{"formula": "tetragonal W₃MoO₁₂ (tungsten molybdenum oxide)", "sg": "P4mm", "xc": "PBE", "unit cell volume [Å³]": 230.1, "number of formula units Z": 1}
{"formula": "trigonal KCoGaF₆ (potassium cobalt gallium fluoride)", "sg": "P312", "xc": "PET-OMat-S (machine-learned potential)", "unit cell volume [Å³]": 143.0, "number of atoms in the cell": 9}
{"formula": "orthorhombic Mg₂CdPd₃Zn₂ intermetallic", "sg": "Immm", "xc": "r²SCAN", "unit cell volume [Å³]": 249.9, "number of formula units Z": 2}
{"formula": "rhombohedral RuNi₂Si₄ (ruthenium nickel silicide)", "sg": "R3̄m", "xc": "PBEsol", "unit cell volume (hexagonal axes) [Å³]": 278.1, "number of formula units Z": 3}
{"formula": "tetragonal GaAl₄As₄Sb", "sg": "I4̄m2", "xc": "PBEsol", "unit cell volume [Å³]": 481.8, "number of formula units Z": 2}
{"formula": "In2AlGaO6", "sg": "R3", "xc": "PBEsol", "unit cell volume (hexagonal axes) [Å³]": 319.4, "number of atoms in the cell": 30}
{"formula": "Ba3Y4O9", "sg": "R3", "xc": "PBE", "unit cell volume (hexagonal axes) [Å³]": 830.4, "number of atoms in the cell": 48}
{"formula": "A15-type V₃Ge", "xc": "r2SCANh", "unit cell volume [Å³]": 106.2, "number of formula units Z": 2, "volume per atom [Å³]": 13.27}
{"formula": "Pb3TaTi2O9", "sg": "P-3m1", "xc": "r²SCAN", "unit cell volume (Z = 1) [Å³]": 189.9, "volume per atom [Å³]": 12.66}
{"formula": "monoclinic Pd₂AlSn intermetallic", "sg": "P2₁/c", "xc": "PBEsol", "unit cell volume (Z = 4) [Å³]": 273.0}
{"formula": "orthorhombic HfCoZn intermetallic", "sg": "Imma", "xc": "r²SCAN", "unit cell volume [Å³]": 178.1, "number of atoms in the cell": 12}
{"formula": "cubic Mg₃Ca intermetallic", "sg": "Pm3̄m", "xc": "LDA", "unit cell volume (Z = 1) [Å³]": 100.9}
{"formula": "Bi2S2Te", "sg": "C2/m", "xc": "rVV10", "unit cell volume (10 atoms) [Å³]": 298.0, "volume per atom [Å³]": 29.80}
{"formula": "Ho2Au2In", "sg": "P4/mbm", "xc": "r²SCAN", "unit cell volume [Å³]": 228.6, "number of formula units Z": 2}
{"formula": "Cu2SiSe2S", "sg": "Cmc21", "xc": "r²SCAN", "unit cell volume [Å³]": 467.6, "number of formula units Z": 4}
{"formula": "monoclinic GaSe (gallium selenide)", "sg": "C2/m", "xc": "rev-vdW-DF2", "unit cell volume (Z = 4) [Å³]": 199.2}
{"formula": "Li2MgCl4", "sg": "Cmmm", "xc": "r2SCAN+rVV10", "unit cell volume [Å³]": 266.4, "number of atoms in the cell": 14}
{"formula": "monoclinic InIrO₄ (indium iridium oxide)", "sg": "P2₁/c", "xc": "r2SCAN+rVV10", "unit cell volume [Å³]": 139.8, "number of atoms in the cell": 12, "volume per atom [Å³]": 11.65}
{"formula": "trigonal NbMoN₂ (niobium molybdenum nitride)", "sg": "P3m1", "xc": "PET-OMat-S (machine-learned potential)", "unit cell volume (Z = 1) [Å³]": 50.88, "volume per atom [Å³]": 12.72}
{"formula": "rhombohedral Ca₄As₂ClI", "sg": "R3̄m", "xc": "r²SCAN", "unit cell volume (hexagonal axes) [Å³]": 693.4, "number of formula units Z": 3}
{"formula": "LaWCoNiSi2", "sg": "P3m1", "xc": "PBEsol", "unit cell volume [Å³]": 96.00, "number of formula units Z": 1, "volume per atom [Å³]": 16.00}
{"formula": "trigonal Ga₃PAs₂", "sg": "P3m1", "xc": "PBE+D4", "unit cell volume [Å³]": 132.0, "number of atoms in the cell": 6}
{"formula": "orthorhombic Mn₈CoNiPt₆ intermetallic", "sg": "Ama2", "xc": "r²SCAN", "unit cell volume (128 atoms) [Å³]": 1796}
{"formula": "tetragonal NbSi₂C₃", "sg": "I4̄m2", "xc": "r²SCAN", "unit cell volume [Å³]": 140.0, "number of atoms in the cell": 12}
{"formula": "WC-type NbN", "sg": "P6̄m2", "xc": "PBE", "unit cell volume (2 atoms) [Å³]": 21.85, "volume per atom [Å³]": 10.93}
{"formula": "CaMg5Au6", "sg": "P2/m", "xc": "r²SCAN", "unit cell volume (12 atoms) [Å³]": 222.7, "volume per atom [Å³]": 18.56}
{"formula": "Pd6Ge2Si", "sg": "P-62m", "xc": "PET-OMat-S (machine-learned potential)", "unit cell volume (9 atoms) [Å³]": 135.2, "volume per atom [Å³]": 15.03}
{"formula": "cubic Sc₃InN₄ (scandium indium nitride)", "sg": "P4̄3m", "xc": "SCAN+rVV10", "unit cell volume [Å³]": 117.2, "number of formula units Z": 1}
{"formula": "monoclinic SrAgSbSe₃", "sg": "P2₁/m", "xc": "r2SCAN+rVV10", "unit cell volume [Å³]": 313.9, "number of atoms in the cell": 12, "volume per atom [Å³]": 26.16}
{"formula": "hexagonal ZrMoN₂ (zirconium molybdenum nitride)", "sg": "P6₃/mmc", "xc": "r²SCAN", "unit cell volume [Å³]": 87.20, "number of formula units Z": 2}
{"formula": "tetragonal La₃YSc₄Sb₄ (lanthanum yttrium scandium antimonide)", "sg": "I4mm", "xc": "r2SCAN+SOC", "unit cell volume (24 atoms) [Å³]": 671.6}
{"formula": "orthorhombic P₄S₃", "sg": "Pnma", "xc": "r2SCAN+D4", "unit cell volume [Å³]": 688.8, "number of atoms in the cell": 28}